Computed values

At the r²SCAN level, Ti4RuIr3 intermetallic (Fmmm, orthorhombic) shows a Ti 3d projected DOS at the Fermi level (states/eV per Ti atom) of 1.10, a Ru 4d projected DOS at the Fermi level (states/eV per Ru atom) of 0.45 and an Ir 5d projected DOS at the Fermi level (states/eV per Ir atom) of 0.39.
According to r²SCAN, the (10-2) surface of Sr6Zn2N (P21/c) (ending in Sr over Sr and Zn) has an electron work function of 2.81 eV.
At the r2SCAN+rVV10 level, Hf2 O6 Te1 (I4/mmm, tetragonal) shows a theoretical density of 9.55 g/cm³, a formation energy ΔEcp relative to the most competing phases of 192 meV atom⁻¹ and a cohesive energy per atom of 6.43 eV per atom.
At the r2SCAN+SOC level, electrons in ZnBeS2 (Pmn21) shows a peak thermoelectric power factor per relaxation time at 300 K for a thermopower magnitude of 100 μV/K or more of 3.9 ×10¹⁰ W/(m K² s) and a peak thermoelectric power factor per relaxation time at 600 K for a thermopower magnitude of 100 μV/K or more of 21 ×10¹⁰ W/(m K² s).
At the r²SCAN level, TaCu2Au3 (P4/mmm) shows a Ta 5d projected DOS at the Fermi level (states/eV per Ta atom) of 1.24, a Cu 3d projected DOS at the Fermi level (states/eV per Cu atom) of 0.11 and an Au 5d projected DOS at the Fermi level (states/eV per Au atom) of 0.14.
At the r²SCAN level, Ru-99 Mossbauer data on Zr2Ru6B (zirconium ruthenium boride) (Fm-3m, cubic) shows a Ru isomer shift δ (vs. Ru metal) of -0.04 mm/s, an e²qQ for Ru of -0.56 mm/s, a principal component of the electric field gradient at the ruthenium site of -7.24 ×10²¹ V/m² and a quadrupole asymmetry parameter for ruthenium of 0.00.
At the r²SCAN level, Ba4 Bi3 O12 Sb1 (C2/m, monoclinic) shows a Ba 5p electron count per atom (filled states) of 5.9, a normalized first moment of the occupied Ba 5p projected density of states about the VBM of -11.80 eV, a Bi 6s electron count per atom (filled states) of 1.5, a normalized first moment of the occupied Bi 6s projected density of states about the VBM of -8.62 eV, a Bi 6p electron count per atom (filled states) of 1.2 and a normalized first moment of the occupied Bi 6p projected density of states about the VBM of -4.67 eV.
According to r²SCAN, Cu2 S1 Te3 Tl2 (C2, monoclinic) has a wavenumber of the lowest-lying optical phonon at the Brillouin zone centre (negative if imaginary) of 40.71 cm-1.
At the r²SCAN level, YGa5Al intermetallic (P4/mmm, tetragonal) shows a mean atomic volume of 19.4 Å³ per atom.
At the r²SCAN level, MnPt2Cu5 intermetallic (Pbam, orthorhombic) shows a net magnetization of 0.00 Bohr magnetons per atom.
At the LAK level, NaCrTiS4 (sodium chromium titanium sulfide) (Cm, monoclinic) (under 10 GPa pressure) shows a net magnetization of 0.43 Bohr magnetons per atom.
According to r2SCAN+rVV10, C11H13ClF3N3O4S3 (Cc) has a ΔHf of -0.43 eV per atom.
According to HSE, MoSnSe4 (Imm2) (on the lattice of ZrSnSe4) has a highest spin magnetic moment among all atomic sites of 1.937 μB.
According to r²SCAN, Co1 Ga2 Ir2 Mn1 V2 (P-4m2, tetragonal) has an unscreened plasma energy of the conduction electrons of 3.14 eV, a minimum unscreened plasma energy over polarizations of 2.95 eV, a lowest bulk plasmon energy of 19.72 eV, an absorptance averaged over the solar spectrum in the opaque limit of 47 %, a visible transmittance T_vis at a film thickness of 10 nm of 20 % and a hyperbolic spectral bandwidth Δ(ħω) of 0.00 eV.
At the r²SCAN level, BaCaCuS3 (barium calcium copper sulfide) (C2/m, monoclinic) shows a ΔHf of -1.66 eV per atom.
According to r2SCAN+U, F1 Mn4 O7 (P2_1, monoclinic) has a ΔHf of -1.92 eV per atom.
According to PBEsol+DMFT, the (110) facet of Ti3In intermetallic (Fm-3m, cubic) (9.3 Å thick layer) has a largest screened d-shell local moment in the paramagnetic phase of 0.890 μB and a largest instantaneous d-shell magnetic moment of 1.861 μB.
At the r2SCAN+rVV10 level, YB4 (100) on a W2C (101) substrate shows an interface separation energy of 4.07 J/m^2, a shortest film–substrate distance of 2.20 Å and a work function difference (film minus the substrate) of -0.51 eV.
At the r²SCAN level, Y9In3N2 (yttrium indium nitride) (P-3m1, trigonal) shows a phonon cutoff frequency of 396 cm-1, an average phonon wavenumber of 155 cm-1, an equivalent Debye temperature for the first phonon frequency moment of 298 K, a widest phononic band gap of 113 cm-1, a ZPVE of 28.9 meV atom⁻¹ and a specific heat cv at 298 K of 0.280 J g⁻¹ K⁻¹.
According to strained cells' levels (r2SCAN, without spin-orbit coupling), Al1 Cd1 Sb1 Te1 (R3m, rhombohedral) has an electron DP constant of 6.7 eV.
At the r²SCAN level, In4Ga2Bi (Cmmm) shows an In 5s electron count per atom (filled states) of 1.3, a barycentre of the filled part of the In 5s band referenced to the Fermi energy of -4.38 eV, an In 5p electron count per atom (filled states) of 1.6, a Ga 4s electron count per atom (filled states) of 1.2, a barycentre of the filled part of the Ga 4s band referenced to the Fermi energy of -5.92 eV and a Ga 4p electron count per atom (filled states) of 2.1.
At the HSE level, HgPbF6 (mercury lead fluoride) (R-3, rhombohedral) shows a computed band gap of 3.05 eV.
According to HSE06+D3, a two-dimensional crystal of Hf2 Pt1 S3 Se3 (Cm, monoclinic) (1 ML) has a mean nearest-neighbour distance of 2.500 Å, a thickness between the outermost atoms of 3.352 Å, a length of lattice vector a of 3.649 Å and a b lattice parameter of 18.32 Å.
At the GGA-PBEsol level, Al3 O14 Si2 Sr3 V1 (P321, trigonal) shows a wavenumber of the lowest-lying optical phonon at the Brillouin zone centre (negative if imaginary) of 49.76 cm-1, a mean high-frequency relative permittivity of 3.720, a long-wavelength index of refraction (isotropic average) of 1.929 and a birefringence (ne − no) of 0.161.
At the r2SCAN+SOC level, WFe14Ge (Cmmm) shows a spin magnetization μ₀M of 2.10 T.
At the r²SCAN level, Ce2 La1 Pd2 Rh2 Si4 (Immm, orthorhombic) shows a La 5d projected DOS at the Fermi level (states/eV per La atom) of 0.76, a La 4f projected DOS at the Fermi level (states/eV per La atom) of 0.069, a Ce 5d projected DOS at the Fermi level (states/eV per Ce atom) of 0.77, a Ce 4f projected DOS at the Fermi level (states/eV per Ce atom) of 0.89, a Rh 4d projected DOS at the Fermi level (states/eV per Rh atom) of 0.29 and a Pd 4d projected DOS at the Fermi level (states/eV per Pd atom) of 0.19.
At the r²SCAN level, Mn2Pd5Cu intermetallic (I4/mmm, tetragonal) shows a ΔHf of -0.35 eV per atom.
According to r²SCAN, Zr2Pt9In intermetallic (P4/mmm, tetragonal) has an average Bader charge of Zr of 1.96 e, an average Bader charge of Pt of -0.56 e and an average Bader charge of In of 1.11 e.
At the r²SCAN level, Sc6Co2Al intermetallic (Immm, orthorhombic) shows an electronic DOS at the Fermi energy of 0.85 per eV per atom.
At the r²SCAN level, AuScTe (gold scandium telluride) (P4/nmm, tetragonal) shows a theoretical density of 8.98 g/cm³, a formation energy ΔEcp relative to the most competing phases of 155 meV atom⁻¹, a cohesive energy per atom of 4.19 eV per atom and a Fermi-level density of states of 0.15 per eV per atom.
At the r2SCAN+rVV10 shifted to the HSE06 gap level, At1 F1 Sr1 (P4/nmm, tetragonal) shows an energy at which direct absorption first reaches 1 per micrometre of 4.24 eV, a computed absorption onset relative to the band gap of 0.03 eV, an energy at which direct absorption first reaches 10 per micrometre of 5.01 eV, a direct-transition absorption coefficient α(589 nm) of 0.00 per μm and an ideal solar conversion efficiency of a 0.5 micron thick PV cell without phonon-assisted absorption of 0.0 %.
According to r²SCAN, Ni12CuB5 (nickel copper boride) (Immm, orthorhombic) has an electronic DOS at the Fermi energy of 0.48 per eV per atom.